Simulation summary

crystal	space group	measured	functional	formation energy [eV per atom]
double perovskite La2CoFeO6	R-3, #148	-	DFT (r2SCAN)	-2.69
Na2C2O4	Fddd, #70	Na2C2O4 (P21/c): formation enthalpy = -1318 kJ/mol, or -1.7075 eV/atom (298 K)	DFT (r2SCAN)	-1.63
K2TeS2	Cmc21, #36	-	r²SCAN+rVV10	-0.98
CaBr2O4	C2/m, #12	-	DFT (r2SCAN)	-0.80